Calculated properties

With r²SCAN+SOC, we obtain for Rb4Mn3F10 [I4/mmm] a magneto-crystalline anisotropy energy density K_MCA of 0.024 MJ/m³ and an anisotropy energy E_ani of 0.014 meV per magnetic atom. Calculations on Hf on La's site in La2S3 [Pnma] (site 4c at 0.26 0.25 0.96, in the growth that favours it most) with r²SCAN+rVV10 with HSE06 band edges yield a defect formation energy at the valence band maximum (q = +1) of -1.22 eV and a defect formation energy at the valence band maximum (q = 0) of 0.49 eV. With r2SCAN, we obtain for LaMn6Al6 [Imm2] a G of 70.7 GPa, a Young's modulus of elasticity of 164 GPa, a Poisson ratio (ν) of 0.16, a calculated density of 4.93 g/cc, a K of 79.2 GPa and an elastic anisotropy (universal index) of 0.17. Calculations on CuScHfSe4 [Imma] with r²SCAN+SOC (remark: The undoped crystal's own electrons and holes change the coefficient by 10 μV/K or more up to 10¹⁹ per cm³ at 300 K, up to 10²⁰ at 600 K and up to 10²⁰ at 900 K, and the second set's often at heavier doping and lower temperature too. Those values, of which some even have their sign reversed, hang on the gap, and on giving electrons and holes the same relaxation time. r2SCAN usually makes a gap too narrow. HSE06 gives these bands a gap of 0.47 eV) yield an undoped conductivity σ along lattice vector c divided by scattering time τ at 300 K of 0.70 ×10¹⁸ per Ω m s, an undoped conductivity σ along lattice vector c divided by scattering time τ at 600 K of 2.0 ×10¹⁸ per Ω m s and an undoped conductivity σ along lattice vector c divided by scattering time τ at 900 K of 3.7 ×10¹⁸ per Ω m s. Calculations on Rb4I3Cl [Cmmm] with r²SCAN+rVV10 yield a formation energy of -1.83 eV per atom. Calculations on rock-salt scandium monosulphide [Fm-3m] with r2SCAN yield a wavelength at the reflectance minimum of 400 nm and a reflectance at the dip of 2 %. With r²SCAN+SOC, we obtain for holes in chondrodite Mg5Si2O8F2 a maximum power factor divided by relaxation time at 300 K of 9.1 ×10¹⁰ W/(m K² s), a maximum power factor divided by relaxation time at 600 K of 12 ×10¹⁰ W/(m K² s) and a maximum power factor divided by relaxation time at 900 K of 13 ×10¹⁰ W/(m K² s). Calculations on LaPt2Al9 [I41/amd] with r2SCAN yield a reflectance at 450 nm of 61 %, a reflectance at 550 nm of 63 %, a reflectance at 633 nm of 64 % and a reflectance at 650 nm of 65 %. Calculations on Fe15ZnAl4 [P4/mmm] with r2SCAN yield a V_zz at the Zn nucleus of 0.17 ×10²¹ V/m², a Zn-site field-gradient asymmetry parameter of 0.00, an absolute value of the nuclear quadrupole coupling constant of zinc of 0.489 MHz and a highest nuclear quadrupole resonance frequency of zinc of 0.147 MHz. Calculations on C20H14N2 [P-1] with r²SCAN+rVV10 shifted to the HSE06 gap yield a zero-frequency electronic refractive index of 1.89, an ε_inf of 3.57, a 589 nm refractive index of 1.97, a long-wavelength birefringence of 0.673, a birefringence (λ = 589 nm) of 0.801 and an Abbe number (ν_d) of 13. Calculations on Sr3Cu4Zn4 [C2/m] with r2SCAN yield a real part of the dielectric function at 633 nm of -14 and an imaginary part of the relative permittivity at 633 nm of 10. With HLE16, we obtain for Bi6O8S [R-3] an effective mass of electrons of 0.55 m0. With PBEsol, we obtain for LaCoPb [P4/nmm] a formation energy of -0.25 eV per atom. Calculations on Ca2Cu6P5 [I4/mmm] with r2SCAN yield a real part of the dielectric function at 633 nm of 10 and an imaginary part of the relative permittivity at 633 nm of 10. Calculations on yttrium vanadate [I4_1/amd] with r2SCAN yield a softest optical mode frequency at q = 0 (negative if unstable) of 92.60 1/cm, an average ε_∞ of 3.963, a long-wavelength refractive index n_∞ averaged over polarisation directions of 1.991 and an optical anisotropy Δn (n_e − n_o) of 0.189. In the lab, it shows a refractive index of 1.97 (at 800 nm) and a size of the birefringence of 0.23 (tetragonal, single crystal, at 589 nm). Calculations on In3BAsSb3 [R3m] with r2SCAN yield an electronic density of states near the Fermi level (within about 0.2 eV) of 0.068 states/eV per atom. Calculations on Al_Zn in BaZnGaF7 [P2_1/c] with r²SCAN with HSE06 band edges yield a FWHM at 300 K of the luminescence from hole capture by a centre of charge 0 of 0.98 eV. With HSE06+BSE, we obtain for Sn2HfSiO8 [Cmmm] a RI at 589 nm (incl. excitons) of 2.000. With r²SCAN with HSE06 band edges, we obtain for H_i in Y4GeO8 [Pnma] a (1+/1−) transition level above the valence band of 2.99 eV and a (1+/1−) transition level below the conduction band of 2.01 eV. With r2SCAN, we obtain for ScPd6Zn [P4/mmm] a wavelength at the reflectance minimum of 670 nm and a reflectance at the dip of 50 %. With r²SCAN+rVV10, we obtain for non-crystalline Zr20.1W9.9O70 (remark: a learned potential made the glass) a mass density (ρ) of 5.805 g/cc, a Young's modulus of elasticity of 94.9 GPa, an average cation CN of 6.03, an average nearest-neighbor bond length of 2.050 Å and an E_form of -3.09 eV per atom. Calculations on Sr4Au2O [I4/mmm] with r2SCAN yield a V_zz at the O nucleus of 3.72 ×10²¹ V/m², an O-site field-gradient asymmetry parameter of 0.00, an absolute value of the nuclear quadrupole coupling constant of oxygen of 2.30 MHz and a highest nuclear quadrupole resonance frequency of oxygen of 0.690 MHz. Calculations on CaPdCuAs2 [I-4m2] with r2SCAN yield an imaginary part of the dielectric constant due to interband transitions at 3 eV of 11 and an imaginary part of the dielectric constant due to interband transitions at 5 eV of 6.6. With PBEsol, we obtain for Ti3AuN [Pm-3m] a formation energy of -1.14 eV per atom.